Calculated properties

## orthorhombic BaSi2, for T = 600 K
r²SCAN results
cubic forces at classical thermal displacements percent of harmonic: 28
four phonon percent of heat carrying phonons scattering: 8
tunnelling percent of conductivity: 18

## O3-type NaCrO2, for T = 300 K
r2SCAN+U results
cubic forces at classical thermal displacements percent of harmonic: 15
four phonon percent of heat carrying phonons scattering: 8
tunnelling percent of conductivity: 1

## ScGa(BO3)2 (R-3, rhombohedral), for T = 600 K
r²SCAN results
cubic forces at classical thermal displacements percent of harmonic: 18
four phonon percent of heat carrying phonons scattering: 7
tunnelling percent of conductivity: 9

## SrNi2F6 (P-31m, trigonal), for T = 300 K
r2SCAN+U results
cubic forces at classical thermal displacements percent of harmonic: 22
four phonon percent of heat carrying phonons scattering: 9
tunnelling percent of conductivity: 7

## olivine NiPO4, for T = 300 K
r2SCAN+U results
cubic forces at classical thermal displacements percent of harmonic: 15
four phonon percent of heat carrying phonons scattering: 5
tunnelling percent of conductivity: 4

## Sr3TaP3O (Pnma, orthorhombic), for T = 600 K
r2SCAN+rVV10 results
cubic forces at classical thermal displacements percent of harmonic: 23
four phonon percent of heat carrying phonons scattering: 7
tunnelling percent of conductivity: 10

## Al5As3Se3 (Pmm2, orthorhombic), for T = 600 K
r²SCAN results
cubic forces at classical thermal displacements percent of harmonic: 23
four phonon percent of heat carrying phonons scattering: 22
tunnelling percent of conductivity: 2

## SrLa2O4 (Fd-3m, cubic), for T = 600 K
r²SCAN results
cubic forces at classical thermal displacements percent of harmonic: 23
four phonon percent of heat carrying phonons scattering: 9
tunnelling percent of conductivity: 11

## Zn3BeSe4 (I-42m, tetragonal), for T = 300 K
r²SCAN results
cubic forces at classical thermal displacements percent of harmonic: 20
four phonon percent of heat carrying phonons scattering: 13
tunnelling percent of conductivity: 1

## Ag2NiMnO4 (P2/m, monoclinic), for T = 300 K
r2SCAN+U results
cubic forces at classical thermal displacements percent of harmonic: 16
four phonon percent of heat carrying phonons scattering: 18
tunnelling percent of conductivity: 1

## Ca2Cr3O8 (P-1), at 300 K
r2SCAN+U results
cubic forces at classical thermal displacements percent of harmonic: 15
four phonon percent of heat carrying phonons scattering: 4
tunnelling percent of conductivity: 4

## NaCuO (I4/mmm), at 300 K
r²SCAN results
cubic forces at classical thermal displacements percent of harmonic: 23
four phonon percent of heat carrying phonons scattering: 9
tunnelling percent of conductivity: 5